Simulation summary

glassy Ni-B (30 at.% B, balance Ni)
functional: DFT-r2SCAN
remark: a learned potential made the glass; this method failed its lab check
total thermal conductivity at 300 K: 7.60 W/(m K)
electronic thermal conductivity at 300 K: 6.67 W/(m K)
vibrational thermal conductivity at 300 K: 0.93 W/(m K)

glassy Zr0.68P0.18Cu0.14
functional: DFT-r2SCAN
remark: a learned potential made the glass; this method failed its lab check
total thermal conductivity at 300 K: 4.64 W/(m K)
electronic thermal conductivity at 300 K: 4.09 W/(m K)
vibrational thermal conductivity at 300 K: 0.55 W/(m K)